First-principles data

crystal, symmetry, case, method, remark, result
tetragonal ordered Mg0.5Zn0.5In, P4/mmm, -, DFT-r2SCAN, -, plasma frequency 9.97 eV; rms Fermi velocity 15.5 ×10⁵ m/s; resistivity times mean free path 7.79 ×10⁻¹⁶ Ω m²; lowest plasma frequency 9.51 eV; highest plasma frequency 10.19 eV; resistivity times mean free path along best axis 7.47 ×10⁻¹⁶ Ω m²
monoclinic hafnium(IV) oxide, P21/c, niobium-for-hafnium substitution adjacent to a carbon-for-oxygen substitution (NbHf–CO), PBE0, C_O–Nb_Hf(+5) may not be converged, transition level above valence band (+5/+4) 2.54 eV
La2CoS, Cmcm, -, r2SCAN+rVV10, -, shear modulus 30.8 GPa; Young's modulus 79.0 GPa; Poisson ratio 0.28; density 5.99 g/cm³; hydrostatic bulk modulus 58.4 GPa; universal anisotropy index 0.89
monoclinic C14H18Br2N2O2, P21/c, -, r2SCAN+rVV10, -, calculated band gap 2.94 eV
tetragonal Mo2Ta(110) surface, P4/mmm, 6.7 Å film, DFT-HSE06, doubtful: it includes the strain energy of another functional's geometry, surface energy 3.33 J/m2
ScV4Al8, I4/mmm, -, DFT-r2SCAN, -, plasma frequency 2.10 eV; rms Fermi velocity 3.30 ×10⁵ m/s; resistivity times mean free path 42.3 ×10⁻¹⁶ Ω m²; lowest plasma frequency 1.21 eV; highest plasma frequency 2.43 eV; resistivity times mean free path along best axis 32.9 ×10⁻¹⁶ Ω m²
wurtz-stannite CZSiS, -, -, DFT-r2SCAN, -, mean static permittivity 8.8; mean polar phonon 40 meV; mean phonon 30 meV
Na2Mg2PAs, P4mm, -, DFT-PBEsol, doubtful, hole mass (harmonic mean over directions) 0.319 m_e
hexagonal AlPd2Y, P63/mmc, -, DFT-r2SCAN, -, reflectance (450 nm) 36 %; reflectance (550 nm) 51 %; reflectance (633 nm) 71 %; reflectance (650 nm) 72 %
tetragonal ordered HgS0.25Se0.5Te0.25, P-4m2, -, DFT-HSE06, -, formation energy -0.28 eV/atom
monoclinic Al3LaO6, C2/c, p-type carriers, r2SCAN + SOC, -, Seebeck coefficient at 600 K (doping 1e+18 per cm³) 741 μV/K; Seebeck coefficient at 600 K (doping 1e+19 per cm³) 543 μV/K; Seebeck coefficient at 600 K (doping 1e+20 per cm³) 346 μV/K; Seebeck coefficient at 600 K (doping 1e+21 per cm³) 156 μV/K
monoclinic InAsSe, C2/m, -, optB86b-vdW, -, net magnetic moment 0.00 μB/atom